With RPA@r2SCAN, we obtain for palladium monosilicide (#221) a relative total energy (Pnma phase taken as zero) of 294.2 meV/atom.